r2SCAN run on Ba5Sb2O2 (C2/m) finished: hole self-trapping energy = 0.14 eV, depth of the self-trapped hole's level = 0.49 eV